Computed values

Q: What does r2SCAN give for Ti4IrAl (C2/m)?
A: The resistivity–mean free path product along the worst axis is 27.3 ×10⁻¹⁶ Ω m².